Calculated properties

Q: What does r2SCAN meta-GGA give for PrSi (space group Pnma) (remark: metallic, and in good metals electrons carry most of the heat)?
A: The κe (Wiedemann–Franz, 300 K) is 15 W/(m K), the K/G is 1.48, the longitudinal wave velocity is 5.17 km/s, the shear sound velocity is 3.08 km/s, the average speed of sound is 3.41 km/s, the Debye temperature is 349 K and the minimum lattice thermal conductivity κ_min is 0.74 W/(m K).

Task: estimate the r2SCAN meta-GGA result for PdSc2Zn (space group Fm-3m) (remark: metallic, and in good metals electrons carry most of the heat).
Answer: κe (Wiedemann–Franz, 300 K) 32 W/(m K), K/G 2.39, longitudinal wave velocity 5.13 km/s, shear sound velocity 2.66 km/s, average speed of sound 2.97 km/s, Debye temperature 337 K and minimum lattice thermal conductivity κ_min 0.84 W/(m K)

Task: estimate the r2SCAN+rVV10 result for Ca2Sn2AsP (space group P4mm) (remark: metallic, and in good metals electrons carry most of the heat).
Answer: κe at 300 K (Wiedemann–Franz, r2SCAN) 23 W/(m K), K/G 1.70, longitudinal wave velocity 4.50 km/s, shear sound velocity 2.59 km/s, average speed of sound 2.87 km/s, Debye temperature 289 K and minimum lattice thermal conductivity κ_min 0.61 W/(m K)

Task: estimate the r2SCAN meta-GGA result for Al5Co4Nb (space group P4/mmm) (remark: metallic, and in good metals electrons carry most of the heat).
Answer: κe (Wiedemann–Franz, 300 K) 69 W/(m K), K/G 1.50, longitudinal wave velocity 7.25 km/s, shear sound velocity 4.30 km/s, average speed of sound 4.77 km/s, Debye temperature 613 K and minimum lattice thermal conductivity κ_min 1.6 W/(m K)